## Bi4S3Te3 [Cm, monoclinic], (0001) biaxial strain, ε = +1.5%
rev-vdW-DF2 results
remark: doubtful: it relaxed to a cell whose proportions differ from the given one's by over 8%
directional harmonic mean hole mass ⟨1/mh*⟩⁻¹: 0.390 m_0
strain energy: 3.189 meV/atom
avg. in-plane stress (+ = tension): 1.120 GPa

## CsCuF6Fr2 [Fm-3m, cubic]
PBEsol results
directional harmonic mean hole mass ⟨1/mh*⟩⁻¹: 1.718 m_0
Hill-averaged shear modulus GH: 10.90 GPa
isotropic Young's modulus in the Voigt–Reuss–Hill (VRH) scheme: 29.61 GPa
C11: 69.84 GPa
C12: 17.33 GPa
C44: 5.48 GPa

## ClHHg [P1, triclinic]
SG4 results
directional harmonic mean hole mass ⟨1/mh*⟩⁻¹: 1.737 m_0

## AsCa2Na2P [P4mm, tetragonal]
LDA results
remark: doubtful
directional harmonic mean hole mass ⟨1/mh*⟩⁻¹: 3.187 m_0